Computed values

zinc-blende AlAs, interstitial Sn diffusion, charge state 0 | HSE06 | migration barrier (in all three dimensions) 0.87 eV